DFT results

crystal	space group	case	theory	result
Mg3Zn4	P63/m	-	r2SCAN meta-GGA	mean Bader basin volume (Mg) 6.8 Å³; mean Bader basin volume (Zn) 24.5 Å³
hexagonal RuS8V4	P63/mmc, #194	99Ru Mössbauer spectrum	r2SCAN meta-GGA	isomer shift against Ru metal (Ru) -0.56 mm/s; quadrupole coupling (Ru) 0.68 mm/s; field gradient Vzz (Ru) 8.84 ×10²¹ V/m²; field gradient's asymmetry (Ru) 0.04
rhombohedral F12IrK6	R-3, #148	-	HSE06 hybrid DFT	computed gap of one spin 2.05 eV
triclinic Cl8HgReTl2	P-1, #2	-	r2SCAN+rVV10	sizes of spin moments (with spin-orbit coupling, Re) 1.74 μB
monoclinic Ba2F4O3W	Cc, #9	Cl(O), 4a site, fractional coordinates 0.06, 0.41, 0.18, growth limit where the defect forms most readily	r2SCAN with HSE06 band edges	formation energy with Fermi level at valence band top (charge +1) -2.38 eV; formation energy with Fermi level at valence band top (charge 0) 1.37 eV; formation energy with Fermi level at valence band top (charge -1) 6.28 eV
orthorhombic IrSnY3	Cmcm, #63	-	r2SCAN meta-GGA	field gradient Vzz (Sn) -18.2 ×10²¹ V/m²; field gradient's asymmetry (Sn) 0.50
triclinic C10H10Cl2HgN6O2	P-1, #2	-	r2SCAN+D3(BJ)	longest distance from H to its first shell of neighbours 1.084 Å
orthorhombic CmSeI	Pmmn, #59	-	r2SCAN+rVV10	electron effective mass 4.50 m_e
tetragonal GaPdTa	I4mm, #107	-	r2SCAN meta-GGA	volume 15.4 Å³/atom
cubic CuRhSnTi	F-43m, #216	-	MACE-MPA-0 (machine-learned potential)	lowest optical phonon at the zone centre (negative if imaginary) 101.1 cm⁻¹
cubic GeMg6O8	Fm-3m, #225	N(O), on the 24e position, fractional coordinates 0.23, 0, 0	r2SCAN with HSE06 band edges	zero phonon line (electron capture at charge 0) 3.47 eV; relaxation energy (electron capture at charge 0) 1.35 eV; mean phonon energy (electron capture at charge 0) 70 meV; lower bound on the Huang Rhys factor (electron capture at charge 0) 19.2; classical barrier to nonradiative capture (electron capture at charge 0) 0.83 eV; emission peak if radiative (electron capture at charge 0) 2.12 eV
orthorhombic Au2Mg7Pt2	Imm2, #44	-	r2SCAN, for the best-conducting or the mean polarisation	energy of the lowest plasmon for the best-conducting or the mean polarisation 9.89 eV